formula & space group & system & method & remark & result & measured \\
\hline
NbZn$_{2}$ Laves phase & - & - & DFT (r2SCAN) & - & ε′(633 nm) -0.82; Im(ε) at 633 nm 20 & - \\
BaNi(SeO$_{3}$)$_{2}$ & C2/c & at 300 K & r2SCAN+U & - & frequency below which phonons contribute 50% of κ$_{L}$ in 100 nm grains 51 1/cm; frequency below which phonons contribute 90% of κ$_{L}$ in 100 nm grains 216 1/cm & - \\
Ta$_{3}$Ru$_{4}$Zn & R$\bar{3}$m & - & PET-OMat-S (machine-learned potential) & - & minimum optical phonon frequency ω$_{min}$ at the Γ point (imaginary modes negative) 102.3 1/cm & - \\
RbSn & I4$_{1}$/acd & - & DFT (r2SCAN) & - & energy spacing of the two uppermost valence bands 0.18 eV & - \\
KTaOI$_{4}$ & C2 & - & r2SCAN+rVV10 shifted to the HSE06 gap & - & calculated blueshift of the absorption onset from the bandgap 0.49 eV; direct absorption onset at α = 10 μm⁻¹ 2.38 eV; direct absorption coefficient at 589 nm 0.56 per μm; maximum theoretical PV efficiency for a 0.5-micrometer-thick absorber (direct absorption only) 16.3 % & - \\
Co$_{8}$Al & I4/mmm & spins alternating (001) planes & DFT-PBEsol & - & volume per atom 10 Å3/atom & - \\
KF & Pm-3m & - & DFT (r2SCAN) & - & heat of formation -2.9 eV per atom & KF (rock salt, Fm-3m): formation enthalpy = -2.91 eV/atom \\
ZrNI/In2Se3-up bilayer & - & - & HSE06 with r2SCAN's spin-orbit shift & unreliable, as it has next to no gap & calculated E$_{g}$(In$_{2}$Se$_{3}$-up) 1.504 eV; calculated E$_{g}$(ZrNI) 1.168 eV & - \\
ScHf2Al6 & P6/mmm & - & DFT (r2SCAN) & - & unscreened plasma energy of the conduction electrons 4.54 eV; minimum unscreened plasma energy over polarizations 3.06 eV; lowest plasmon energy ħω_pl 16.42 eV; solar absorptivity of the opaque material 45 %; T$_{vis}$ of a 10 nm film 24 %; width of the photon-energy range with hyperbolic dispersion 0.00 eV & - \\
orthorhombic Sr$_{3}$P$_{4}$(010) with a hexagonal Cr$_{2}$AlC(0001) overlayer & - & - & r2SCAN+rVV10 & this method failed a lab check: work of separation & ideal work of separation 2.90 J m⁻² & - \\
Bi2MgO4 & C2/m & (001) surface, ending in O over Bi & DFT (r2SCAN) & - & vertical relaxation of surface oxygen (negative towards the centre of the slab) -0.01 angstrom & - \\
GeSi & C2/m & - & DFT (r2SCAN) & - & average frequency weighted by the Ge partial VDOS 188 1/cm; average frequency weighted by the Si partial VDOS 335 1/cm & - \\
Ir$_{2}$S$_{3}$ & Pbcn & - & MS2 & - & calculated VBM–CBM gap 1.2 eV & - \\
Fe$_{5}$CoNi & Cm & -1.5% biaxial strain in the (100) plane & DFT-PBEsol & - & calculated VBM–CBM gap 0.0 eV & - \\
GaMo4Se8 & R3m & - & hybrid DFT (HSE06) & - & calculated minimum direct band gap 1.14 eV & - \\
BaAg$_{4}$Al & P$\bar{6}$m2 & - & DFT (r2SCAN) & - & intraband plasma frequency 5.25 eV; rms band velocity at the Fermi level 6.89 ×10⁵ m/s; product of resistivity and mean free path 14.6 ×10⁻¹⁶ Ω m²; ω$_{p}$,min 4.06 eV; maximum plasma frequency 7.04 eV; best-axis ρλ 8.45 ×10⁻¹⁶ Ω m² & - \\
Tl2HgSnTe4 & I-42m & electrons & r2SCAN+SOC & The undoped crystal's own electrons and holes change the coefficient by 10 μV/K or more up to 10¹⁸ per cm³ at 300 K, up to 10¹⁹ at 600 K and up to 10¹⁹ at 900 K, and the second set's often at heavier doping and lower temperature too. Those values hang on the gap, and on giving electrons and holes the same relaxation time. r2SCAN usually makes a gap too narrow. HSE06 gives these bands a gap of 0.38 eV & largest ratio of power factor to scattering time at 300 K 9.8 ×10¹⁰ W/(m K² s); largest ratio of power factor to scattering time at 600 K 27 ×10¹⁰ W/(m K² s); largest ratio of power factor to scattering time at 900 K 44 ×10¹⁰ W/(m K² s) & - \\
Pb$_{2}$WO$_{5}$ & C2/m & - & DFT (r2SCAN) & - & ε$_{s}$ 18 & Pb2WO5 (phase not stated): static permittivity = 16.4 (ceramic, microwave frequency) \\
ZrVAl$_{6}$ & P4/mmm & - & DFT (r2SCAN) & - & G-modulus 102 GPa; modulus of elasticity in tension 238 GPa; Poisson's ratio 0.16; density 3.96 g cm⁻³; bulk modulus B 119 GPa; A$_{U}$ 0.30 & - \\
Sc3Mg & P63/mmc & - & DFT (r2SCAN) & - & local magnetic moment on Sc 0.39 μB; local magnetic moment on Mg 0.04 μB & - \\
BaCa$_{4}$Rh$_{2}$ & Ima2 & - & DFT (r2SCAN) & - & average Bader volume of Ba 37.8 Å³; average Bader volume of Ca 21.9 Å³; average Bader volume of Rh 48.5 Å³ & - \\
CuGa$_{5}$O$_{8}$ & F$\bar{4}$3m & - & r2SCAN+U & - & r2SCAN+U BTE phonon MFP at 50% thermal conductivity accumulation at 300 K 45.1 nm; Γ$_{4ph}$/Γ$_{total}$ of heat-carrying phonons at 300 K (r2SCAN+U, BTE) 11.0 % & - \\
Y$_{4}$SbTe$_{3}$ & Pm$\bar{3}$m & - & Meep, on r2SCAN+rVV10 & - & WGP extinction ratio at 365 nm 14.8 dB; 365 nm transmittance as a wire-grid polarizer 71 % & - \\
BaMgCuAs$_{2}$ & I$\bar{4}$m2 & - & r2SCAN+SOC & - & volume per atom 23 Å3/atom & - \\
HfNiGe$_{2}$ & P4/nmm & - & DFT (r2SCAN) & - & Hf 5d electron count per atom (filled states) 3.2; mean energy of the filled hafnium 5d states measured from the Fermi level -2.89 eV; Ni 3d electron count per atom (filled states) 8.9; mean energy of the filled nickel 3d states measured from the Fermi level -2.27 eV; Ge 4s electron count per atom (filled states) 1.4; mean energy of the filled germanium 4s states measured from the Fermi level -9.06 eV & - \\
CaFe$_{2}$NpO$_{6}$ & P1 & - & r2SCAN+U & - & conduction-band effective mass 25.00 m_0 & - \\
Tl$_{2}$MnTe$_{2}$ & Ibam & - & r2SCAN+rVV10 & - & heat of formation -0.4 eV per atom & - \\
Sr$_{8}$AgZn$_{2}$ & C2/m & - & DFT (r2SCAN) & - & bulk modulus 17 GPa & - \\
Hf$_{7}$Bi & I4/mmm & - & DFT (r2SCAN) & - & ρλ product along the least favorable axis 21.7 ×10⁻¹⁶ Ω m² & - \\
La$_{3}$CrWO$_{6}$S$_{3}$ & P6$_{3}$/m & neutral chromium vacancy defect, Cr-rich & DFT (r2SCAN) & - & E$_{f}$ (unrelaxed) 5.44 eV; change in total magnetic moment 2 μB & - \\
Mn$_{4}$GaC$_{2}$ & Cmcm & - & DFT (r2SCAN) & - & total magnetic moment per atom 1.4 μ_B/atom & - \\
EuYSi4N7 & P63mc & - & DFT (r2SCAN) & - & energy above the convex hull 6 meV per atom; E$_{coh}$ 5.96 eV per atom; density 4.89 g cm⁻³ & - \\